{"compound": "ZrTaV2Se6", "space_group": "P21, monoclinic", "method": "r²SCAN+rVV10", "unit cell volume [Å³]": 1237, "number of atoms in the cell": 60}
{"compound": "potassium perchlorate", "space_group": "Pnma, orthorhombic", "method": "PBE", "cell volume V (Z = 4) [Å³]": 395.0, "volume per atom [Å³]": 16.46}
{"compound": "Os2ZrSn", "space_group": "Fm-3m, cubic", "method": "r2SCAN", "unit cell volume (16 atoms) [Å³]": 271.2}
{"compound": "LiTlO", "space_group": "Pmmn, orthorhombic", "method": "HSE06", "cell volume [Å³]": 103.3, "number of formula units Z": 2}